[DFT-r2SCAN] TiNi2Hg (Pmma, No. 51): formation energy from the elements = -0.16 eV/atom
[r²SCAN+rVV10] MoTeSe (P-3m1, No. 164): formation energy from the elements = -0.50 eV/atom
[mBEEF] CdWS4 (I41/a): formation energy from the elements = -0.47 eV/atom
[vdW-DF3-opt2] Ni3B (Pnma): formation energy from the elements = -0.26 eV/atom [expt.: formation enthalpy = -88.9 kJ/mol (orthorhombic, 298 K)]
[r²SCAN+rVV10] C25H35NO4 (P1, No. 1): formation energy from the elements = -0.21 eV/atom
[DFT-PBEsol] Hf5Pd3 (P4/mmm, No. 123): formation energy from the elements = -0.53 eV/atom
[DFT-PBEsol] Ti4Mo2Mn7 (R-3m, No. 166): formation energy from the elements = -0.23 eV/atom
[DFT-PBEsol] P3Cl14Br (I4/m, No. 87): formation energy from the elements = -0.67 eV/atom
[r²SCAN+rVV10] Y8GaGe3Te4 (R-3m, No. 166): formation energy from the elements = -1.34 eV/atom
[DFT-r2SCAN] dolomite-type BaTi(BO3)2 (R-3): formation energy from the elements = -3.05 eV/atom
[MACE-MPA-0 (machine-learned potential)] TiW2Nb3C3 (R3): formation energy from the elements = -0.44 eV/atom
[DFT-r2SCAN] YPdZn (C2/m, No. 12): formation energy from the elements = -0.72 eV/atom